Simulation summary

Se (#152)
functional: LDA
unit cell volume (3 atoms): 68.73 Å³

Heusler Ni2MnIn
functional: PET-OMat-S (machine-learned potential)
unit cell volume (Z = 4): 220.5 Å³

Mg4Au4AlGa3 (#215)
functional: PET-OMAD-S (machine-learned potential)
unit cell volume (12 atoms): 236.1 Å³

Zr2IrZn (P21/m)
functional: r²SCAN
unit cell volume (8 atoms): 149.8 Å³
volume per atom: 18.73 Å³

CsGaF4 (#123)
functional: GGA-PBEsol
unit cell volume (6 atoms): 97.34 Å³
volume per atom: 16.22 Å³

Ba3ZrAl2O9 (P-3m1)
functional: optB88-vdW
unit cell volume (15 atoms): 198.2 Å³

YAuZnGa2 (#119)
functional: r²SCAN
unit cell volume: 186.7 Å³
number of atoms in the cell: 10

CaRuO3 (#140)
functional: GGA-PBEsol
unit cell volume (20 atoms): 225.6 Å³

KGdMo2O6 (#123)
functional: GGA-PBE
unit cell volume (Z = 1): 125.0 Å³

Mg3Au2In2 (I4/mmm)
functional: GGA-PBE
unit cell volume (Z = 2): 296.1 Å³

β-tin Ge
functional: GFN1-xTB (tight binding)
unit cell volume (4 atoms): 76.85 Å³

MnV2S4 (#2)
functional: r²SCAN
remark: not the ground state
unit cell volume (7 atoms): 119.4 Å³

TiVCN (#156)
functional: PET-OMat-S (machine-learned potential)
unit cell volume: 38.12 Å³
number of atoms in the cell: 4

KCo2As2 (#139)
functional: r²SCAN
unit cell volume: 191.3 Å³
number of atoms in the cell: 10

K2Zn(SO4)2·6H2O (P21/c)
functional: r2SCAN+U+rVV10
unit cell volume (Z = 2): 627.4 Å³

PbZn5Te6 (#156)
functional: r²SCAN
unit cell volume (12 atoms): 372.5 Å³